{"compound": "Mg₂SeS", "space_group": "P4̄m2", "method": "r2SCAN meta-GGA", "unit cell volume (4 atoms) [Å³]": 97.68, "volume per atom [Å³]": 24.42}
{"compound": "Co4Pt5Zn", "space_group": "P4/mmm", "method": "PET-OMat-S (machine-learned potential)", "volume of the unit cell [Å³]": 137.0, "number of atoms in the cell": 10}
{"compound": "ZnSe", "space_group": "P6₃/mmc", "method": "PET-OMat-S (machine-learned potential)", "cell volume (Z = 2) [Å³]": 78.21}
{"compound": "BaMn₂Sn₂", "space_group": "I4/mmm", "method": "vdW-DF-cx", "cell volume V [Å³]": 245.1, "number of atoms in the cell": 10}
{"compound": "TiSn", "space_group": "P6₃/mmc", "method": "PET-OMat-S (machine-learned potential)", "unit-cell volume (4 atoms) [Å³]": 88.93}
{"compound": "Sc₂PdAu", "space_group": "P4/mmm", "method": "DFT (PBEsol)", "volume of the conventional unit cell [Å³]": 72.72, "number of atoms in the cell": 4}
{"compound": "CoRhAsBi", "space_group": "P3m1", "method": "DFT (PBEsol)", "volume of the conventional unit cell (4 atoms) [Å³]": 68.96}
{"compound": "Be₃Sn", "space_group": "P6̄m2", "method": "r2SCAN meta-GGA", "unit cell volume (Z = 1) [Å³]": 57.12, "volume per atom [Å³]": 14.28}
{"compound": "Cs₂LiInF₆", "space_group": "P6₃mc", "method": "r2SCAN meta-GGA", "unit cell volume (20 atoms) [Å³]": 340.2}
{"compound": "CsCl-type LaIn", "space_group": "Pm-3m", "method": "vdW-DF", "unit cell volume [Å³]": 66.05, "number of atoms in the cell": 2}
{"compound": "SrSc₂O₄", "space_group": "Ama2", "method": "rigid-ion Morse (force field)", "conventional cell volume (28 atoms) [Å³]": 511.3}
{"compound": "double perovskite Cs₂KBiF₆", "method": "r²SCAN+rVV10", "cell volume V (40 atoms) [Å³]": 860.0}
{"compound": "LiCa2CeSeS3", "space_group": "Amm2", "method": "r2SCAN meta-GGA", "volume of the unit cell (Z = 2) [Å³]": 379.7}
{"compound": "B2PAs", "space_group": "I-42d", "method": "r2SCAN meta-GGA", "conventional cell volume [Å³]": 202.0, "number of formula units Z": 4}
{"compound": "AuInSe2", "space_group": "I4/mcm", "method": "PET-OMAD-S (machine-learned potential)", "volume of the conventional unit cell [Å³]": 346.7, "number of formula units Z": 4}
{"compound": "CdGePAs", "space_group": "Cc", "method": "HSE06 hybrid DFT", "unit cell volume [Å³]": 381.6, "number of atoms in the cell": 16}
{"compound": "MgNi₄P₂", "space_group": "P4₂/mnm", "method": "r2SCAN meta-GGA", "unit cell volume [Å³]": 168.4, "number of atoms in the cell": 14}
{"compound": "bcc Li", "method": "PET-OMat-S (machine-learned potential)", "cell volume V [Å³]": 40.31, "number of atoms in the cell": 2, "volume per atom [Å³]": 20.15}
{"compound": "KBa₂TlI₆", "space_group": "R3", "method": "PET-MAD-S 1.6 (machine-learned potential)", "cell volume V (hexagonal axes) [Å³]": 1570, "number of atoms in the cell": 30}
{"compound": "Li3Te2", "space_group": "P4mm", "method": "SevenNet-0 (machine-learned potential)", "unit cell volume (5 atoms) [Å³]": 117.3, "volume per atom [Å³]": 23.45}
{"compound": "Ba₅Ta₄O₁₅", "space_group": "P3̄m1", "method": "HSE06 hybrid DFT", "unit cell volume (Z = 1) [Å³]": 343.7}
{"compound": "K₂WNCl₅", "space_group": "I4mm", "method": "r²SCAN+U+rVV10", "unit cell volume [Å³]": 447.8, "number of atoms in the cell": 18}
{"compound": "Pt₃Cu₂", "space_group": "R3̄m", "method": "HSEsol", "unit cell volume (hexagonal axes) [Å³]": 204.5, "number of formula units Z": 3, "volume per atom [Å³]": 13.63}
{"compound": "Al(OH)₂I·2H₂O", "space_group": "C2/c", "method": "r²SCAN+rVV10", "unit cell volume [Å³]": 564.5, "number of formula units Z": 4}
{"compound": "NbWSe₂Te₂", "space_group": "P3m1", "method": "PBE+D3(BJ)", "cell volume V [Å³]": 135.4, "number of formula units Z": 1}
{"compound": "cubic PbTiO₃", "method": "DFT (PBEsol)", "cell volume V (Z = 1) [Å³]": 60.44}
{"compound": "orthorhombic antiperovskite Sr₃SiO", "method": "PET-OMAD-S (machine-learned potential)", "cell volume (20 atoms) [Å³]": 497.4}
{"compound": "BaMg₂F₆", "space_group": "Pnma", "method": "r2SCAN meta-GGA", "unit-cell volume (Z = 4) [Å³]": 491.8}
{"compound": "Co2MoAl", "space_group": "Fm-3m", "method": "r2SCAN meta-GGA", "unit-cell volume (Z = 4) [Å³]": 201.0}
{"compound": "Ta2Ru3Al", "space_group": "P4/mmm", "method": "HSE12s+SOC", "cell volume (Z = 1) [Å³]": 88.10, "volume per atom [Å³]": 14.68}
{"compound": "AuCuIn₄", "space_group": "I422", "method": "r2SCAN meta-GGA", "unit-cell volume [Å³]": 251.3, "number of formula units Z": 2, "volume per atom [Å³]": 20.94}
{"compound": "MgLi₂Sn", "space_group": "Fm3̄m", "method": "DFT (PBE)", "volume of the unit cell (Z = 4) [Å³]": 299.0, "volume per atom [Å³]": 18.69}